Simulation summary

RbLiPbI4 (space group P21/m, no. 11); r2SCAN+rVV10; unit cell volume (Z = 2) 549.1 Å³; volume per atom 39.22 Å³
V11Ga5 (space group I422, no. 97); GGA-PBE; unit cell volume 449.9 Å³; number of atoms in the cell 32
GaAl2P3 (space group C2221, no. 20); PET-OMat-S (machine-learned potential); unit cell volume (24 atoms) 501.2 Å³
In2Al2P3As (space group P3m1, no. 156); GGA-PBEsol; unit cell volume (8 atoms) 187.2 Å³
CrOCl (space group Pmmn, no. 59); r2SCAN+rVV10; unit cell volume (Z = 2) 94.38 Å³; volume per atom 15.73 Å³
NaCl-type YTe; r2SCAN+rVV10; unit cell volume (Z = 4) 231.3 Å³; volume per atom 28.91 Å³
HfNi4P2 (space group P42/mnm, no. 136); r²SCAN; unit cell volume (Z = 2) 166.7 Å³; volume per atom 11.91 Å³
Li2PdH3 (space group Immm, no. 71); r²SCAN; unit cell volume (12 atoms) 109.3 Å³; volume per atom 9.110 Å³
BaCdGeS4 (space group P21/m, no. 11); GGA-PBEsol; unit cell volume (14 atoms) 340.3 Å³
Pd2Cu7Sn3 (space group Imm2); r2SCAN+rVV10; unit cell volume 342.4 Å³; number of atoms in the cell 24; volume per atom 14.27 Å³
InSb3Se3Te3 (space group Cm, no. 8); PBE+D3(BJ); unit cell volume 584.6 Å³; number of formula units Z 2
Ba2VO4 (space group I4/mmm, no. 139); HSE06; unit cell volume 210.3 Å³; number of atoms in the cell 14